Within DFT (r2SCAN), BiIrSb (space group P21/c) is found to have a unit cell volume (Z = 4) of 289.0 Å³. NaScSe2 (space group R-3m) was studied in r²SCAN+rVV10, where its unit cell volume (hexagonal axes) equals 271.3 Å³ and its number of formula units Z equals 3.